DFT results

[r2SCAN] ScFe₂Ge₂ (#139): reflectance (450 nm) = 43 %, reflectance (550 nm) = 48 %, reflectance (633 nm) = 54 %, reflectance (650 nm) = 54 %
[r2SCAN] ZrCu₂As₂ (#164): reflectance (450 nm) = 49 %, reflectance (550 nm) = 47 %, reflectance (633 nm) = 44 %, reflectance (650 nm) = 44 %
[r2SCAN] Sr₃Au₂Sn₃ (#63): reflectance (450 nm) = 53 %, reflectance (550 nm) = 49 %, reflectance (633 nm) = 49 %, reflectance (650 nm) = 49 %
[r2SCAN] DyPd2Ge2 (I4/mmm): reflectance (450 nm) = 39 %, reflectance (550 nm) = 44 %, reflectance (633 nm) = 56 %, reflectance (650 nm) = 56 %
[r2SCAN] Sr₂LaIn₃ (#65): reflectance (450 nm) = 61 %, reflectance (550 nm) = 63 %, reflectance (633 nm) = 64 %, reflectance (650 nm) = 63 %
[r2SCAN] Ca₃AuGa₃Sn₂ (#189): reflectance (450 nm) = 59 %, reflectance (550 nm) = 65 %, reflectance (633 nm) = 63 %, reflectance (650 nm) = 62 %
[r2SCAN] Ca6CuIn5 (Cmmm): reflectance (450 nm) = 55 %, reflectance (550 nm) = 57 %, reflectance (633 nm) = 60 %, reflectance (650 nm) = 61 %
[r2SCAN] ordered Mg₂In₂.₅Ga₀.₅ (#2): reflectance (450 nm) = 86 %, reflectance (550 nm) = 86 %, reflectance (633 nm) = 85 %, reflectance (650 nm) = 85 %
[r2SCAN] FePdPt2 (P4/mmm): reflectance (450 nm) = 66 %, reflectance (550 nm) = 68 %, reflectance (633 nm) = 71 %, reflectance (650 nm) = 72 %
[r2SCAN] Sr₃Ag₃Zn₂ (#63): reflectance (450 nm) = 68 %, reflectance (550 nm) = 69 %, reflectance (633 nm) = 69 %, reflectance (650 nm) = 69 %
[r2SCAN] CaLaAg₄ (#44): reflectance (450 nm) = 49 %, reflectance (550 nm) = 61 %, reflectance (633 nm) = 65 %, reflectance (650 nm) = 66 %
[r2SCAN] Y₃Mg₃RhCuAu (#174): reflectance (450 nm) = 54 %, reflectance (550 nm) = 58 %, reflectance (633 nm) = 63 %, reflectance (650 nm) = 62 %
[r2SCAN] Y3Pd5Cu2 (P4/mbm): reflectance (450 nm) = 46 %, reflectance (550 nm) = 55 %, reflectance (633 nm) = 58 %, reflectance (650 nm) = 59 %
[r2SCAN] La₂RhIr₃ (#166): reflectance (450 nm) = 54 %, reflectance (550 nm) = 61 %, reflectance (633 nm) = 68 %, reflectance (650 nm) = 69 %
[r2SCAN] Nb₅Ni (#65): reflectance (450 nm) = 64 %, reflectance (550 nm) = 70 %, reflectance (633 nm) = 73 %, reflectance (650 nm) = 73 %
[r2SCAN] La₃Hf₂N₆ (#139): reflectance (450 nm) = 27 %, reflectance (550 nm) = 23 %, reflectance (633 nm) = 23 %, reflectance (650 nm) = 23 %